Computed values

triclinic Ba4 Cr1 Ni3 O28 P8 in P1
functional: r2SCAN+U
remark: the magnetic order is undecided
net magnetic moment: 6.00 μB per formula unit

Cs3OI in P63/mmc
functional: r2SCAN+rVV10
net magnetic moment: 0.00 μB per formula unit